Simulation summary

| Crystal | Symmetry | Method | Result |
|---|---|---|---|
| VAu$_4$ | I4/m, no. 87 | DFT (PBEsol) | ħω_p for each spin channel 1.7 eV; density of states at the Fermi level per spin 0.48 per eV per atom; electron-phonon coupling strength for carriers of either spin 0.23; transport EPC parameter in each spin channel 0.26 |
| ZrCu$_4$Zn | F$\bar{4}$3m, no. 216 | r2SCAN meta-GGA | ħΩ_p 1.7 eV; square root of the mean-square Fermi velocity 0.30 ×10⁶ m/s; D(E$_F$) including both spins 0.17 per eV per atom; λ$_{ep}$ 0.12; electron–phonon transport coupling constant λ$_{tr}$ 0.12; median phonon energy weighted by α_tr²F(ω)/ω 16 meV |
| WMo | Fd-3m | PBEsol + spin-orbit coupling | ħΩ_p 7.1 eV; square root of the mean-square Fermi velocity 0.81 ×10⁶ m/s; ħω_ln 21 meV; λ-weighted rms phonon frequency √⟨ω²⟩ 23 meV; electron-phonon coupling constant λ times mean square phonon energy 170 meV²; phonon energy ħω where cumulative λ(ω) reaches λ/2 21 meV |
| SrAuIn$_2$Ge | I4mm, no. 107 | r2SCAN meta-GGA | plasma frequency along the a axis 5.0 eV; c-axis plasma frequency 2.8 eV |
| LaOsSi3 | I4mm | r2SCAN meta-GGA | ħΩ_p 4.1 eV; square root of the mean-square Fermi velocity 0.54 ×10⁶ m/s; ħω_ln 20 meV; λ-weighted rms phonon frequency √⟨ω²⟩ 25 meV; electron-phonon coupling constant λ times mean square phonon energy 330 meV²; phonon energy ħω where cumulative λ(ω) reaches λ/2 19 meV |
| Ca3Ga5 | Cmcm | r2SCAN meta-GGA | ħΩ_p 2.9 eV; square root of the mean-square Fermi velocity 0.55 ×10⁶ m/s; ħω_ln 16 meV; λ-weighted rms phonon frequency √⟨ω²⟩ 18 meV; electron-phonon coupling constant λ times mean square phonon energy 79 meV²; phonon energy ħω where cumulative λ(ω) reaches λ/2 17 meV |
| DyZn12 | I4/mmm | r2SCAN meta-GGA | plasma frequency along the a axis 5.1 eV; c-axis plasma frequency 7.2 eV |
| La$_8$GeAs$_3$Se$_4$ | R$\bar{3}$m, no. 166 | r2SCAN meta-GGA | ħΩ_p 3.7 eV; square root of the mean-square Fermi velocity 0.68 ×10⁶ m/s; ħω_ln 15 meV; λ-weighted rms phonon frequency √⟨ω²⟩ 16 meV; electron-phonon coupling constant λ times mean square phonon energy 58 meV²; phonon energy ħω where cumulative λ(ω) reaches λ/2 16 meV |